Computed values

According to GGA-PBE, Cd<sub>2</sub>P<sub>3</sub>Cl [C2/c] has a volume of the conventional unit cell (Z = 4) of 558.0 Å³.
According to r²SCAN, CuAlSiSe<sub>4</sub> [I-4] has a volume of the conventional unit cell (Z = 2) of 325.5 Å³.
At the r²SCAN level, kappa-phase Hf<sub>9</sub>Os<sub>4</sub>B shows a volume of the conventional unit cell (28 atoms) of 515.5 Å³ and a volume per atom of 18.41 Å³.
At the r2SCAN+rVV10 level, ScNiZnAl [Imm2] shows a volume of the conventional unit cell of 116.0 Å³ and a number of atoms in the cell of 8.
At the r2SCAN+D3(BJ) level, Ga<sub>2</sub>Se<sub>5</sub> [C2/m] shows a volume of the conventional unit cell of 348.8 Å³ and a number of formula units Z of 2.
According to r²SCAN, B2 RuGa [Pm-3m] has a volume of the conventional unit cell (2 atoms) of 26.98 Å³.
According to MS2, Na2ScO6I [R-3] has a volume of the conventional unit cell (hexagonal axes) of 351.4 Å³ and a number of atoms in the cell of 30.
According to GGA-PBEsol, Rb2CdZnF6 [Fm-3m] has a volume of the conventional unit cell of 614.8 Å³ and a number of atoms in the cell of 40.
At the r²SCAN level, LiFeIr<sub>3</sub>Al [P3m1] shows a volume of the conventional unit cell (Z = 1) of 77.58 Å³ and a volume per atom of 12.93 Å³.
At the r²SCAN level, KZnP [P4/nmm] shows a volume of the conventional unit cell (Z = 2) of 134.0 Å³.
According to HSE, CsNdTe<sub>2</sub> [R-3m] has a volume of the conventional unit cell (hexagonal axes) of 504.5 Å³ and a number of formula units Z of 3.
At the vdW-DF2 level, wurtzite BeO shows a volume of the conventional unit cell of 28.80 Å³ and a number of formula units Z of 2.
According to GGA-PBEsol, AuAt [F-43m] has a volume of the conventional unit cell of 282.7 Å³, a number of formula units Z of 4 and a volume per atom of 35.34 Å³.
At the r²SCAN level, La3Sn2Si [Cmcm] shows a volume of the conventional unit cell of 725.0 Å³ and a number of formula units Z of 4.
According to r²SCAN, Pd<sub>2</sub>AgSn [P-6m2] has a volume of the conventional unit cell (4 atoms) of 77.95 Å³.
At the GGA-PBEsol level, Ba<sub>6</sub>Mg<sub>5</sub>Ag [Cmmm] shows a volume of the conventional unit cell (24 atoms) of 908.5 Å³.
According to r²SCAN, LaScPd<sub>2</sub>InGa [P2<sub>1</sub>/m] has a volume of the conventional unit cell (12 atoms) of 256.0 Å³ and a volume per atom of 21.33 Å³.
According to optB86b-vdW, KNaCa<sub>2</sub>Cl<sub>2</sub>Br<sub>4</sub> [Amm2] has a volume of the conventional unit cell of 572.8 Å³ and a number of formula units Z of 2.
At the HSE level, TaRuNi<sub>4</sub> [F-43m] (remark: doubtful) shows a volume of the conventional unit cell (Z = 4) of 290.2 Å³.
According to r²SCAN, Sr<sub>5</sub>Rh<sub>2</sub> [C2/c] has a volume of the conventional unit cell of 957.9 Å³, a number of atoms in the cell of 28 and a volume per atom of 34.21 Å³.
At the r²SCAN level, Na<sub>2</sub>UTiO<sub>6</sub> [P2<sub>1</sub>/c] shows a volume of the conventional unit cell (20 atoms) of 243.8 Å³ and a volume per atom of 12.19 Å³.
At the GGA-PBE level, Ba<sub>2</sub>BiTaO<sub>6</sub> [Pmm2] shows a volume of the conventional unit cell of 182.8 Å³, a number of atoms in the cell of 10 and a volume per atom of 18.28 Å³.
According to rigid-ion Morse (force field), Ca<sub>3</sub>SiO<sub>5</sub> [I4/mcm] has a volume of the conventional unit cell of 444.1 Å³ and a number of formula units Z of 4.
At the r²SCAN level, CaAl<sub>2</sub> [R-3m] shows a volume of the conventional unit cell (hexagonal axes) of 223.6 Å³ and a number of formula units Z of 3.
At the PET-MAD-S 1.6+D3(BJ) (machine-learned potential) level, Se [P3<sub>1</sub>21] (remark: doubtful: it relaxed to a cell whose proportions differ from the given one's by over 8%) shows a volume of the conventional unit cell of 82.76 Å³ and a number of atoms in the cell of 3.
According to PET-OMat-S (machine-learned potential), CoCu4 [C2/m] has a volume of the conventional unit cell (Z = 2) of 115.9 Å³.
At the GGA-PBEsol level, AgAl4RhY2 [Amm2, no. 38] shows a volume of the conventional unit cell of 300.6 Å³ and a number of atoms in the cell of 16.
At the rVV10 level, zinc-blende CdSe [F-43m] shows a volume of the conventional unit cell of 239.9 Å³ and a number of atoms in the cell of 8.
According to r2SCAN+rVV10, Cs<sub>2</sub>RbBiTe<sub>3</sub> [P2<sub>1</sub>3] has a volume of the conventional unit cell of 1328 Å³ and a number of formula units Z of 4.
At the PET-OMat-S (machine-learned potential) level, Sr<sub>3</sub>NiAu [C2/m] shows a volume of the conventional unit cell (Z = 4) of 685.9 Å³.
According to LDA, Ta<sub>2</sub>SbVO<sub>10</sub> [Pm] has a volume of the conventional unit cell of 160.9 Å³, a number of formula units Z of 1 and a volume per atom of 11.49 Å³.
At the r²SCAN level, SrY<sub>3</sub>HfN<sub>5</sub> [C2/c] shows a volume of the conventional unit cell (80 atoms) of 1166 Å³.